First-principles data

TiVGe2Si2 (space group F222) by PET-OMat-S (machine-learned potential) → unit cell volume (Z = 4) 347.0 Å³